Within rVV10, a Sn substitutional on Ta in 2H-TaS₂ (1 in 8) is found to have a near-Fermi-level density of states (DOS, window half-width ≈ 0.4 eV) of 0.559 states/eV per atom.
An As substitutional on N (site 3 of 3) in Hf₃ZrN₃ (R3m, #160) (1 in 12) was studied in DFT-r2SCAN, where its near-Fermi-level density of states (DOS, window half-width ≈ 0.4 eV) equals 0.404 states/eV per atom.
MgV₂Se₄ (Fd-3m, #227) was studied in mBEEF, where its near-Fermi-level density of states (DOS, window half-width ≈ 0.4 eV) equals 0.674 states/eV per atom, its spin polarization near the Fermi level equals 99.07 % and its maximum local spin moment equals 2.109 μB.
YHfB4 (P6/mmm) (2 + 2 superlattice) was studied in SCAN, where its near-Fermi-level density of states (DOS, window half-width ≈ 0.4 eV) equals 0.210 states/eV per atom.
Within HISS, YNiGa2 (Cmcm) is found to have a near-Fermi-level density of states (DOS, window half-width ≈ 0.4 eV) of 0.310 states/eV per atom, a Hill shear modulus of 54.62 GPa, an E_VRH of 139.1 GPa, a Voigt-Reuss-Hill Poisson ratio ν_VRH of 0.273, a polycrystalline longitudinal sound velocity of 4.995 km/s and an aggregate shear-wave velocity VS of 2.791 km/s.
The neutral Ni vacancy in YNi₂In (P6₃/mmc, #194) (32-atom cell) was studied in HISS, where its near-Fermi-level density of states (DOS, window half-width ≈ 0.4 eV) equals 0.458 states/eV per atom.
As measured, MnN (θ, tetragonally distorted rocksalt, I4/mmm) has an ordered moment of 3.3 μB (for Mn, 298 K, neutron powder diffraction). tetragonal MnN was studied in WC, where its near-Fermi-level density of states (DOS, window half-width ≈ 0.4 eV) equals 0.450 states/eV per atom and its maximum local spin moment equals 3.071 μB.
ScZrNiZn (P4mm, #99) was studied in DFT-r2SCAN, where its near-Fermi-level density of states (DOS, window half-width ≈ 0.4 eV) equals 0.789 states/eV per atom and its frequency of the highest optical mode at Γ in the computed cell equals 254.3 cm⁻¹.
Within DFT-r2SCAN, a Co substitutional on Ir in A15 V₃Ir (Pm-3n, #223) (1 in 8) is found to have a near-Fermi-level density of states (DOS, window half-width ≈ 0.4 eV) of 0.764 states/eV per atom.
Within DFT-PBEsol, Pd₉Ni₂Au (P4/mmm, #123) (at 12 GPa) is found to have a near-Fermi-level density of states (DOS, window half-width ≈ 0.4 eV) of 1.439 states/eV per atom, a spin polarization near the Fermi level of -29.81 %, a maximum local spin moment of 0.784 μB, a magnetocrystalline anisotropy energy (positive for an easy axis) of 0.000 meV/atom, a MAE density (easy axis if positive) of 0.005 MJ/m³ and a μ_orb of the most magnetic element of 0.094 μB.
FrLiCuPo₂ (I-4m2, #119) was studied in BLYP, where its near-Fermi-level density of states (DOS, window half-width ≈ 0.4 eV) equals 0.540 states/eV per atom.
Within DFT-PBEsol, Ni6GaAl5 (Cmmm) is found to have a near-Fermi-level density of states (DOS, window half-width ≈ 0.4 eV) of 0.446 states/eV per atom, a Hill shear modulus of 76.09 GPa, an E_VRH of 199.3 GPa, a Voigt-Reuss-Hill Poisson ratio ν_VRH of 0.310, a polycrystalline longitudinal sound velocity of 6.484 km/s and an aggregate shear-wave velocity VS of 3.405 km/s.
Within DFT-r2SCAN, A15 Ta₃Sn is found to have a near-Fermi-level density of states (DOS, window half-width ≈ 0.4 eV) of 0.917 states/eV per atom.
Ta₂TiSi₂C₅ (P3m1, #156) was studied in DFT-PBEsol, where its near-Fermi-level density of states (DOS, window half-width ≈ 0.4 eV) equals 0.342 states/eV per atom.
Ti3RhPt2 (P4/mmm) was studied in vdW-DF3-opt1, where its near-Fermi-level density of states (DOS, window half-width ≈ 0.4 eV) equals 1.057 states/eV per atom.
CaHfN₂ (Imma, #74) (C2/m order) was studied in HLE17, where its near-Fermi-level density of states (DOS, window half-width ≈ 0.4 eV) equals 0.081 states/eV per atom.
IrWO5 (Pm) was studied in optB88-vdW, where its near-Fermi-level density of states (DOS, window half-width ≈ 0.4 eV) equals 0.267 states/eV per atom.
Pt₄AlGa₃Ge₄ (P-43m, #215) was studied in DFT (LDA), where its near-Fermi-level density of states (DOS, window half-width ≈ 0.4 eV) equals 0.313 states/eV per atom.
Within DFT-r2SCAN, Al₆Se₃S₂ (R-3m, #166) is found to have a near-Fermi-level density of states (DOS, window half-width ≈ 0.4 eV) of 0.242 states/eV per atom.
Within DFT-PBEsol, Rh₃Pt₆Zn₂Cd (C2/m, #12) is found to have a near-Fermi-level density of states (DOS, window half-width ≈ 0.4 eV) of 0.765 states/eV per atom, a Hill shear modulus of 95.69 GPa, an E_VRH of 253.6 GPa, a frequency of the highest optical mode at Γ in the computed cell of 222.7 cm⁻¹, a ΔE_mix vs. Cmmm RhPt₂Zn and Cmmm RhPt₂Cd of 5.181 meV/atom and a Voigt-Reuss-Hill Poisson ratio ν_VRH of 0.325.
Within DFT-r2SCAN, CrB-type NbB is found to have a near-Fermi-level density of states (DOS, window half-width ≈ 0.4 eV) of 0.230 states/eV per atom.
A neutral O interstitial in Ni₅O₈ (R-3m, #166) (26-atom cell) was studied in r²SCAN+rVV10, where its near-Fermi-level density of states (DOS, window half-width ≈ 0.4 eV) equals 0.203 states/eV per atom, its spin polarization near the Fermi level equals 67.32 %, its total spin moment ms of the cell equals 7.998 μB and its maximum local spin moment equals 1.675 μB.
HfTa₂Nb₃C₆ (P4/mmm, #123) was studied in DFT (LDA), where its near-Fermi-level density of states (DOS, window half-width ≈ 0.4 eV) equals 0.341 states/eV per atom.
IrCo9 (P-6m2) was studied in DFT (LDA), where its near-Fermi-level density of states (DOS, window half-width ≈ 0.4 eV) equals 1.170 states/eV per atom, its spin polarization near the Fermi level equals -21.29 % and its maximum local spin moment equals 1.611 μB.